Simulation summary

We ran rev-vdW-DF2 on Hg3O (mercury oxide) (C2/c, No. 15) and found that its volume of the unit cell (16 atoms) is 395.5 Å³.

We ran DFT (LDA) on PtIrNi2Si2 (platinum iridium nickel silicide) (P3m1, No. 156) and found that its volume of the unit cell is 76.39 Å³ and its number of atoms in the cell is 6.

When ordered Mg0.5Zn0.5O (Pm, No. 6) is calculated with rigid-ion Morse (force field), the volume of the unit cell (16 atoms) is 189.6 Å³ and the volume per atom is 11.85 Å³.

We ran vdW-DF3-opt1 on CsMg4Bi3 (P4/mmm) and found that its volume of the unit cell is 262.1 Å³ and its number of formula units Z is 1.

When intermetallic Ta12Os3Ru (I4/mmm, No. 139) is calculated with optB86b-vdW, the volume of the unit cell is 539.8 Å³, the number of formula units Z is 2 and the volume per atom is 16.87 Å³.

When intermetallic Ti5Pt3 (Im-3m, No. 229) is calculated with DFT-PBEsol, the volume of the unit cell (16 atoms) is 244.6 Å³ and the volume per atom is 15.29 Å³.

When Y3Sc3CuSi2 (yttrium scandium copper silicide) (P-62m, No. 189) is calculated with vdW-DF3-opt2, the volume of the unit cell is 197.9 Å³ and the number of formula units Z is 1.

We ran DFT-r2SCAN on intermetallic Mg2Cu (P-3m1, No. 164) and found that its volume of the unit cell (6 atoms) is 109.9 Å³.

We ran DFT-PBEsol on K2AlInO4 (P2/m) and found that its volume of the unit cell is 102.6 Å³ and its number of formula units Z is 1.

When AlBP2 (P3m1, No. 156) is calculated with PBE+D3, the volume of the unit cell is 63.48 Å³ and the number of atoms in the cell is 4.

When B2GaN2P (I-4m2, No. 119) is calculated with PET-OMat-S (machine-learned potential), the volume of the unit cell (12 atoms) is 116.9 Å³.

We ran DFT-r2SCAN on Yb2Cr2C3 (C2/m) and found that its volume of the unit cell (14 atoms) is 186.6 Å³ and its volume per atom is 13.33 Å³.